* Cl2Cu3O8PbV2 in Ibam, temp. 300 K: DFT (r2SCAN) frequency at 50% cumulative lattice thermal conductivity 60 cm-1, frequency at 90% cumulative lattice thermal conductivity 292 cm-1
* nickel fluorosilicate (NiSiF6) in R-3, temp. 300 K: r2SCAN+U frequency at 50% cumulative lattice thermal conductivity 73 cm-1, frequency at 90% cumulative lattice thermal conductivity 151 cm-1
* Co2MnS4 in Fd-3m, temp. 600 K: DFT (r2SCAN) frequency at 50% cumulative lattice thermal conductivity 77 cm-1, frequency at 90% cumulative lattice thermal conductivity 199 cm-1
* AgAuO4Sr2 in C2/m, temp. 300 K: DFT (r2SCAN) frequency at 50% cumulative lattice thermal conductivity 54 cm-1, frequency at 90% cumulative lattice thermal conductivity 160 cm-1
* SrCa3Te4 in Cmmm, at 600 K: r2SCAN+rVV10 frequency at 50% cumulative lattice thermal conductivity 44 cm-1, frequency at 90% cumulative lattice thermal conductivity 89 cm-1
* manganese metastannate (MnSnO3) in R3c, temp. 600 K: r2SCAN+U frequency at 50% cumulative lattice thermal conductivity 65 cm-1, frequency at 90% cumulative lattice thermal conductivity 191 cm-1
* yttrium oxysulfate (Y2O2(SO4)) in C2/c, temp. 300 K: DFT (r2SCAN) frequency at 50% cumulative lattice thermal conductivity 91 cm-1, frequency at 90% cumulative lattice thermal conductivity 377 cm-1
* AlNi2SbZr2 in I-42d, temp. 300 K: DFT (r2SCAN) frequency at 50% cumulative lattice thermal conductivity 75 cm-1, frequency at 90% cumulative lattice thermal conductivity 156 cm-1
* O13P3Sr5 in P63/m, temp. 300 K: DFT (r2SCAN) frequency at 50% cumulative lattice thermal conductivity 43 cm-1
* Ca3Al3N5 in P-1, at 300 K: DFT (r2SCAN) frequency at 50% cumulative lattice thermal conductivity 73 cm-1, frequency at 90% cumulative lattice thermal conductivity 321 cm-1
* strontium fluoride (SrF2) in P-62m, temp. 300 K: DFT (r2SCAN) frequency at 50% cumulative lattice thermal conductivity 63 cm-1, frequency at 90% cumulative lattice thermal conductivity 249 cm-1
* AuCuS2Se2 in P21/m, temp. 600 K: DFT (r2SCAN) frequency at 50% cumulative lattice thermal conductivity 34 cm-1, frequency at 90% cumulative lattice thermal conductivity 72 cm-1
* In3AsSe3 in Pmn21, at 600 K: r2SCAN+rVV10 frequency at 50% cumulative lattice thermal conductivity 37 cm-1, frequency at 90% cumulative lattice thermal conductivity 85 cm-1
* monoclinic TaS3 in P21/m, at 300 K: r2SCAN+rVV10 frequency at 50% cumulative lattice thermal conductivity 52 cm-1, frequency at 90% cumulative lattice thermal conductivity 127 cm-1
* Ba2Fe3O8 in P-1, temp. 600 K: r2SCAN+U frequency at 50% cumulative lattice thermal conductivity 54 cm-1, frequency at 90% cumulative lattice thermal conductivity 422 cm-1
* lanthana (La2O3) in R-3c, temp. 600 K: DFT (r2SCAN) frequency at 50% cumulative lattice thermal conductivity 49 cm-1, frequency at 90% cumulative lattice thermal conductivity 142 cm-1
* K4Ru2OCl10 in I4/mmm, at 300 K: r2SCAN+rVV10 frequency at 50% cumulative lattice thermal conductivity 31 cm-1
* double perovskite La2MgO6Zr, temp. 300 K: DFT (r2SCAN) frequency at 50% cumulative lattice thermal conductivity 50 cm-1, frequency at 90% cumulative lattice thermal conductivity 167 cm-1
* brownmillerite-type Ca2FeMnO5, temp. 600 K: r2SCAN+U frequency at 50% cumulative lattice thermal conductivity 72 cm-1, frequency at 90% cumulative lattice thermal conductivity 303 cm-1
* GaTaO4 in Cmmm, at 300 K: DFT (r2SCAN) frequency at 50% cumulative lattice thermal conductivity 87 cm-1, frequency at 90% cumulative lattice thermal conductivity 272 cm-1
* La2ZnTiO6 in P21/c, at 300 K: DFT (r2SCAN) frequency at 50% cumulative lattice thermal conductivity 53 cm-1, frequency at 90% cumulative lattice thermal conductivity 176 cm-1
* Al3BC3 in P63cm, temp. 300 K: DFT (r2SCAN) frequency at 50% cumulative lattice thermal conductivity 95 cm-1, frequency at 90% cumulative lattice thermal conductivity 226 cm-1
* Ga5P3SSe2 in Pmm2, temp. 600 K: DFT (r2SCAN) frequency at 50% cumulative lattice thermal conductivity 55 cm-1, frequency at 90% cumulative lattice thermal conductivity 107 cm-1
* MoF3 in R-3c, at 600 K: r2SCAN+U frequency at 50% cumulative lattice thermal conductivity 65 cm-1, frequency at 90% cumulative lattice thermal conductivity 258 cm-1